DFT results

Formula & Symmetry & Functional & Result \\
\hline
CeMnPuO6 & P42nm & r2SCAN+U shifted to the HSE06 gap & computed onset above band gap 0.39 eV; onset of direct absorption at 10 per μm 3.07 eV; direct absorption at 589 nm 0.00 per μm; efficiency of an ideal solar cell 0.5 μm thick by direct absorption 11.5 % \\
9R-BaRuO3 & R-3m & r2SCAN shifted to the HSE06 gap & computed onset above band gap 0.13 eV; onset of direct absorption at 10 per μm 1.54 eV; efficiency of an ideal solar cell 0.5 μm thick by direct absorption 28.2 % \\
In$_2$Se$_5$ & I4/m & r2SCAN+rVV10 shifted to the HSE06 gap & computed onset above band gap 0.21 eV; onset of direct absorption at 10 per μm 2.43 eV; direct absorption at 589 nm 0.00 per μm; efficiency of an ideal solar cell 0.5 μm thick by direct absorption 17.0 % \\
LiAcOsH6 & P-6m2 & r2SCAN shifted to the HSE06 gap & computed onset above band gap 0.61 eV; onset of direct absorption at 10 per μm 2.51 eV; direct absorption at 589 nm 5.1 per μm; efficiency of an ideal solar cell 0.5 μm thick by direct absorption 16.2 % \\
RbRuS2 & C2/c & r2SCAN+rVV10 shifted to the HSE06 gap & computed onset above band gap 0.17 eV; onset of direct absorption at 10 per μm 1.19 eV; efficiency of an ideal solar cell 0.5 μm thick by direct absorption 26.8 % \\
BiMg$_{30}$NiO$_{32}$ & Pmmm & r2SCAN+U shifted to the HSE06 gap & computed onset above band gap 2.79 eV; onset of direct absorption at 10 per μm 5.42 eV; direct absorption at 589 nm 0.00 per μm; efficiency of an ideal solar cell 0.5 μm thick by direct absorption 3.2 % \\
CaCd4O5 & I4/m & r2SCAN shifted to the HSE06 gap & computed onset above band gap 1.04 eV; onset of direct absorption at 10 per μm 3.28 eV; direct absorption at 589 nm 0.00 per μm; efficiency of an ideal solar cell 0.5 μm thick by direct absorption 5.1 % \\
BaSn$_2$S$_3$ & P2$_1$/m & r2SCAN+rVV10 shifted to the HSE06 gap & computed onset above band gap 0.34 eV; onset of direct absorption at 10 per μm 2.60 eV; direct absorption at 589 nm 0.37 per μm; efficiency of an ideal solar cell 0.5 μm thick by direct absorption 16.1 % \\